{"compound": "Zr₂Ti₂C₃ (zirconium titanium carbide)", "space_group": "No. 12", "method": "PET-OMat-S (machine-learned potential)", "conventional cell volume (14 atoms) [Å³]": 188.3}
{"compound": "Be₃Zn₃Te₄Se₂", "space_group": "No. 1", "method": "r2SCAN", "cell volume V (Z = 1) [Å³]": 283.4}